First-principles data

Calculations on Co2N (P4_2/mnm) with r2SCAN yield an average DOS within approximately ±0.2 eV of the Fermi level of 0.829 states/eV per atom. With mBEEF, we obtain for the (001) facet of VRh (P2/m) (19.5 Å thick layer) an average DOS within approximately ±0.2 eV of the Fermi level of 0.870 states/eV per atom. Calculations on Y3Cd2Ag (P4/mmm) with HSE06 yield an average DOS within approximately ±0.2 eV of the Fermi level of 0.623 states/eV per atom. Calculations on HfMnAu4 (P4/mmm) (at 8 GPa) with LDA yield an average DOS within approximately ±0.2 eV of the Fermi level of 0.435 states/eV per atom, a near-EF spin polarization of 18.65 % and a largest local spin magnetic moment μ_spin of 3.687 μB.